Formula; Space group; Method; V/N [Å^3/atom]
monoclinic GeB2F8; #12; r²SCAN+rVV10; 10.9
ZnMnO3; R-3; DFT-r2SCAN; 9.7
tetragonal GaCoNi2; #139; DFT-r2SCAN; 11.2
rhombohedral Co3FeTa2; #166; DFT-r2SCAN; 13.1